formula; space group; case; theory; remark; result
Pm-3m SrTiO3(100) on I4/mmm Sr3Ti2O7(001); -; -; r2SCAN+rVV10 with HSE06 band edges; -; "valence band offset ΔE_v (positive if lower in Sr3Ti2O7) 0.215 eV; conduction band offset ΔE_c (positive if lower in Sr3Ti2O7) 0.0980 eV"
ScNb3Zr2; P-62m; -; MS-B86bl; -; calculated energy gap 0.0 eV
MoN; P63/mmc; -2.4% biaxial strain in the (10-10) plane; r2SCAN; -; lowest q = 0 optical phonon frequency ν_opt (minus sign if imaginary) 120.3 cm⁻¹
CaZr3O; Cmcm; -; r2SCAN; -; "volumetric mass density 4.77 g cm⁻³; E_hull (compound itself excluded from the hull) 291 meV atom⁻¹; energy of cohesion 5.40 eV/atom; N(E_F) 0.46 per eV per atom"
Cs2Te3; Cmc21; -; r2SCAN+rVV10; -; "shear modulus of elasticity 8.0 GPa; Young's modulus of elasticity 20.1 GPa; ν 0.26; volumetric mass density 4.83 g cm⁻³; modulus of hydrostatic compression 13.7 GPa; A^U 0.28"
TlNdTe2; R-3m, no. 166; -; r2SCAN+rVV10; -; "F_vib including zero-point energy at 50 K 13 meV atom⁻¹; F_vib including zero-point energy at 100 K 3 meV atom⁻¹; F_vib including zero-point energy at 200 K -33 meV atom⁻¹; F_vib including zero-point energy at 298 K -80 meV atom⁻¹; F_vib including zero-point energy at 600 K -271 meV atom⁻¹; F_vib including zero-point energy at 1000 K -583 meV atom⁻¹"
a-Al0.9P0.1O1.6/GaN gate stack; -; -; r2SCAN with hybrid band edges; "a learned potential made the glass; this method failed a lab check: barrier for electrons"; conduction band offset ΔE_c (positive if lower in GaN) 2.931 eV
Hf2ZrBi; P21/m, no. 11; -; r2SCAN; -; "principal component of the electric field gradient at the zirconium site -9.70 ×10²¹ V/m²; Zr-site field-gradient asymmetry parameter 0.18; absolute value of eQV_zz/h at the zirconium nucleus 41.3 MHz; highest NQR transition frequency for Zr 12.3 MHz; principal component of the electric field gradient at the bismuth site 3.64 ×10²¹ V/m²; Bi-site field-gradient asymmetry parameter 0.38"
GeOF2; Pnna, no. 52; electron carriers; HSE06 + spin-orbit coupling; -; "(PF/τ)_max (300 K) 3.2 ×10¹⁰ W/(m K² s); (PF/τ)_max (600 K) 9.2 ×10¹⁰ W/(m K² s); (PF/τ)_max (900 K) 16 ×10¹⁰ W/(m K² s)"
CuTaO3; Cmcm; -; HSE06; -; V/N 11 Å³ per atom
Rb2CaPbF6; Fm-3m, no. 225; -; r2SCAN; -; "density-of-states mass of conduction electrons 7.9 mₑ; effective density of states at the conduction band edge at 300 K 5.6e+20 cm⁻³; energy offset of the second conduction band from the first 0.56 eV; m_h* 1.7 mₑ; valence-band density-of-states effective mass 4.0 mₑ; effective density of states for holes at T = 300 K 2e+20 cm⁻³"
Sc7SiS5; Cmcm, no. 63; -; r2SCAN; -; "elastic stiffness C11 168 GPa; elastic stiffness C12 76.1 GPa; elastic stiffness C13 56.9 GPa; elastic stiffness C22 152 GPa; elastic stiffness C23 69.3 GPa; elastic stiffness C33 179 GPa"
Ra3PbSe4; Cmmm, no. 65; -; r2SCAN + spin-orbit coupling; -; "spin-splitting energy ΔE (VB) 0.00 meV; linear-in-k valence-band spin-splitting parameter 0.00 eV Å; conduction band spin-splitting energy 0.00 meV; spin-splitting strength α in the conduction band 0.00 eV Å"
LaICl2; P21/m, no. 11; -; r2SCAN+rVV10; -; "E_above_hull 0.0 meV atom⁻¹; energy of cohesion 4.59 eV/atom; volumetric mass density 4.73 g cm⁻³; DFT+SOC formation energy -2.507 eV/atom"
TaNb12Bi3; Pmmm, no. 47; -; r2SCAN; -; D(E_F) 0.55 per eV per atom
Re3Pd/a-Al2O3 gate stack; -; -; r2SCAN with HSE06 band edges; "a learned potential made the glass; doubtful"; E_F − E_v at the interface 4.072 eV